Simulation summary

When potassium dithorium phosphate (KTh₂(PO₄)₃) (C2/c, No. 15) is calculated with DFT-r2SCAN (remark: has imaginary modes), the most negative vibrational frequency of the lattice is -36 cm-1, the upper limit of the phonon spectrum is 1193 cm-1 and the ωLO,max at Γ is 1193 cm-1.
We ran PET-OMat-S (machine-learned potential) on Mg₇Se₅Te₂ (R3m, No. 160) (+1% [112̄0] uniaxial strain) and found that its volume is 29.1 Å^3/atom.
We ran r2SCAN+rVV10 with HSE06 band edges on F_Te in ZnCdTe₂ (R3m, No. 160) (3a site (0, 0, 0.13), most favorable growth conditions for the defect) and found that its defect formation energy at mid-gap is 1.69 eV.
When As₂O₂Se (I4/mmm, No. 139) is calculated with DFT (LDA), the formation energy is -0.74 eV per atom.